Calculated properties

Ca3Zn9Al2 in #71 | DFT-r2SCAN | energy above hull (E_hull) 18 meV/atom | cohesive energy per atom 2.19 eV/atom | total DOS at the Fermi energy 0.38 per eV per atom | bare electronic specific heat coefficient γ 12.5 mJ/(mol K²) | density ρ 4.95 g/cm³
Pr9Ga4 in #87 | DFT-r2SCAN | energy above hull (E_hull) 4 meV/atom | total DOS at the Fermi energy 0.81 per eV per atom | bare electronic specific heat coefficient γ 24.7 mJ/(mol K²) | density ρ 6.60 g/cm³
MgSn in #12 | DFT-r2SCAN | energy above hull (E_hull) 120 meV/atom | cohesive energy per atom 2.56 eV/atom | total DOS at the Fermi energy 0.37 per eV per atom | bare electronic specific heat coefficient γ 1.72 mJ/(mol K²) | density ρ 4.97 g/cm³ | energy of formation including the spin-orbit interaction -0.075 eV/atom
Fe4Co3PdB4 in #38, [100], [010] shear strain component = +5.4% | PBEsol+DMFT | linear specific heat coefficient γ 123.7 mJ/(mol K²)